r²SCAN run on gamma-calcium orthosilicate (space group Pnma), absolute temperature 600 K finished: phononic part of the thermal conductivity = 3.9 W m⁻¹ K⁻¹, lattice thermal conductivity without isotope scattering = 3.9 W m⁻¹ K⁻¹, κph with boundary scattering for 100 nm grains = 3.2 W m⁻¹ K⁻¹, lattice component of thermal diffusivity = 1.4 mm²/s, isochoric volumetric heat capacity = 2.72 MJ/(m³ K), heat-capacity-weighted phonon–phonon linewidth in per cent of frequency = 3.2
r²SCAN run on orthorhombic CuGaMg (space group Imma) finished: absolute value of eQV_zz/h at the copper nucleus = 12.3 MHz, position of the highest-frequency peak in the copper NQR spectrum = 6.17 MHz, EFG Vzz (Ga) = -3.28 ×10²¹ V/m², electric field gradient asymmetry η at the gallium nucleus = 1, absolute value of eQV_zz/h at the gallium nucleus = 13.6 MHz, position of the highest-frequency peak in the gallium NQR spectrum = 7.82 MHz
r2SCAN+rVV10, against HSE06's band edges run on tetragonal ordered GaSb0.75As0.25 (space group I-42m), interstitial H atom (H_i) finished: distance of the deepest charge transition level from the closer band edge = 0.43 eV, donor depth below Ec = 0.43 eV, acceptor level above the VBM = 0.45 eV, formation energy of interstitial H⁺ with the Fermi level at the valence band maximum = 1.67 eV
LDA run on rhombohedral F3HgNa (space group R3c) (remark: doubtful: it relaxed to a cell whose proportions differ from the given one's by over 8%) finished: hole effective mass (harmonic mean over directions) = 4.544 m0, C11 = 102.0 GPa, C12 = 68.92 GPa, C13 = 41.62 GPa, C33 = 48.39 GPa
r²SCAN run on orthorhombic Pd5Zr (space group Cmmm) finished: free-carrier plasma energy without interband screening = 4.16 eV, lowest bare plasma energy over all polarisations = 3.72 eV, position of the lowest plasmon resonance = 8.88 eV, solar absorptance αs (opaque) = 42 %, luminous transmittance of a 10 nm thick film = 14 %, hyperbolic bandwidth = 0.00 eV
r²SCAN run on tetragonal Cu4Pd4Zn (space group I4/mmm) finished: free-carrier plasma energy without interband screening = 6.47 eV, lowest bare plasma energy over all polarisations = 6.28 eV, negative of the ratio of the real to the imaginary part of the permittivity at 633 nm = 0.57, solar absorptance αs (opaque) = 33 %, luminous transmittance of a 10 nm thick film = 30 %, hyperbolic bandwidth = 0.00 eV
HSE06 run on trigonal HgO2Rb6 (space group P-31m) finished: calculated energy band gap = 0.00 eV
r²SCAN run on tetragonal CaY5 (space group P4/mmm) finished: largest sphere-integrated spin magnetisation = 0.53 μB